r2SCAN meta-GGA gives TaTi2HfN4 in No. 164 a unit cell volume of 164.8 Å³ and a number of atoms in the cell of 16.

r2SCAN meta-GGA predicts that LiCu2F4 in C2/m has a unit-cell volume of 156.4 Å³ and a number of formula units Z of 2.